Computed values

CuNi6Fe (space group P4/mmm) by r²SCAN with spin–orbit coupling -> magnetic polarization J (spin only) 0.92 T
Ag3B5O9 (space group P212121) by DFT-HSE06 -> theoretical energy gap 3.3 eV
Ga4CaBa3 (space group C2/m) by DFT-r2SCAN -> smallest gallium–gallium separation d_min 2.51 Å, first-neighbor distance r(Ca–Ga) 2.97 Å, first-neighbor distance r(Ba–Ga) 3.50 Å
IrPt2Ge (space group Fmmm) by DFT-r2SCAN -> ΔEf -0.2 eV/atom
ScInSn (space group Cmcm) by DFT-r2SCAN -> real part of the dielectric function at 633 nm -3.4, imaginary part of the dielectric function at 633 nm 25
La2HfIr4Si3 (space group P-4m2) by DFT-r2SCAN -> interband ε2 at 3 eV 13, interband ε2 at 5 eV 11
Al5Ni2RuCo2 (space group P4mm), -1.5% uniaxial strain along [001] by DFT-PBEsol -> electronic density of states near the Fermi level (within about 0.2 eV) 0.431 states/eV per atom, spin polarisation near the Fermi level 1.22 %, maximum local spin moment 0.287 Bohr magnetons, ΔE vs. the undeformed cell 2.147 meV/atom, σ_uniaxial (tensile > 0) -4.027 GPa
NiLuO3 (space group Imma), (100) face, top layer a half-occupied layer of O, then LuNiO by DFT-r2SCAN -> surface relaxation Δz of the outer O atoms (relative to the slab center, outward positive) -0.40 Å
Lu8O8H7F (space group R3m) by DFT-HSE06 -> electron effective mass m* 0.85 m0
TiAuAl (space group I4mm), (110) surface, 6.2 Å film by DFT-PBEsol -> work function φ 4.4 eV
Au4Ti (space group I4/m), -1.5% uniaxial strain along [100] by MACE-MPA-0 (machine-learned potential) -> lowest zone-center optical phonon frequency (negative if imaginary) 59.29 1/cm
AlBa3F9 (space group Pnma), S atom occupying a F lattice site (S_{F}), site 4c at 0.36 0.25 0.65 by r²SCAN with HSE06 band edges (remark: further charges may be stable) -> number of unpaired electrons (q = +3) 0.00, number of unpaired electrons (q = +1) 0.00, number of unpaired electrons (q = 0) 1, number of unpaired electrons (q = -1) 0.00
Sr6ZrO8 (space group Fm-3m) by DFT-PBEsol -> lowest zone-center optical phonon frequency (negative if imaginary) 68.63 1/cm, mean high-frequency relative permittivity 3.698, average lattice thermal conductivity at room temperature 4.558 W/m·K, mean κ_lat of the monoisotopic crystal at room temperature 4.569 W/m·K, long-wavelength refractive index n∞ averaged over polarisation directions 1.923, birefringence (ne − no) 0.000
MnAgO4 (space group P21/c), Mn self-interstitial (Mn_{i}), in equilibrium with the phases into which the crystal would decompose by r²SCAN with HSE06 band edges -> formation energy for EF in the middle of the band gap 2.11 eV
Ca2Zn4In3Al (space group P-4m2) by DFT-r2SCAN -> real part of the dielectric function at 633 nm -0.51, imaginary part of the dielectric function at 633 nm 28
BiY2H3 (space group C2/m) by r²SCAN shifted to the HSE06 gap -> RI (long-wavelength limit) 3.93, optical permittivity ε_opt 15.4, refractive index at 589 nm 3.71, zero-frequency electronic birefringence Δn(0) 0.402, optical birefringence at 589 nm 1.309, photon energy at which the direct absorption coefficient reaches 1 μm⁻¹ 0.65 eV
alpha-O by DFT-r2SCAN -> theoretical energy gap 2.5 eV
SnRuNiMg (space group F-43m) by DFT-r2SCAN -> Ni 3d electron count per atom (filled states) 9.0, occupied Ni 3d band center relative to the Fermi level -2.09 eV, Ru 4d electron count per atom (filled states) 7.9, occupied Ru 4d band center relative to the Fermi level -2.25 eV, Sn 5s electron count per atom (filled states) 1.4, occupied Sn 5s band center relative to the Fermi level -8.81 eV
Am2O2(CO3) (space group Cmcm) by DFT-r2SCAN -> energy above the convex hull 0.0 meV/atom, E_coh 5.98 eV/atom, volumetric mass density 8.98 g/cm^3, E_form (SOC) -2.702 eV/atom
L12 Co3Ta by DFT-r2SCAN -> compression modulus 251 GPa
AlPt6Co3Nb20 (space group Pm) by DFT-r2SCAN -> shear elastic modulus 97 GPa, elastic modulus (E) 253 GPa
InFe2La2 (space group P4/mbm), Sn atom occupying an In lattice site (Sn_{In}), 1 in 6 by DFT-PBEsol -> substitution energy E_sub -0.6 eV
Al3Sc2Au2Zn (space group P-4m2) by r²SCAN+SOC (remark: doubtful: it includes the strain energy of another functional's geometry) -> ΔEf -0.5 eV/atom
BaMg2(AsO4)2 (space group R-3) by DFT-r2SCAN -> average volume per atom 13 Å³ per atom